DFT results

Na4HgP2 (space group R-3m) / DFT-PBEsol / unit cell volume (hexagonal axes): 544.6 Å³ / number of atoms in the cell: 21
Li<sub>2</sub>PdAl (space group F-43m, No. 216) / DFT (r2SCAN) / conventional cell volume (16 atoms): 223.2 Å³
cinnabar mercury telluride / PW91 / unit cell volume: 179.4 Å³ / number of atoms in the cell: 6
B<sub>7</sub>N<sub>4</sub>P<sub>3</sub> (space group I-4m2, No. 119) / r2SCAN+rVV10 / cell volume (28 atoms): 227.4 Å³